formula, space group, method, result
Al9Fe2Si4O24, #12, r²SCAN+U shifted to the HSE06 gap, refractive index at 589 nm (at 43° from c) 1.66; refractive index at 589 nm (along b) 1.76; refractive index at 589 nm (at 43° from a) 1.82
Tl2YUSe4, P2/m, r²SCAN+rVV10 shifted to the HSE06 gap, refractive index at 589 nm (along b) 2.24; refractive index at 589 nm (along a) 2.29; refractive index at 589 nm (perpendicular to the ab plane) 3.00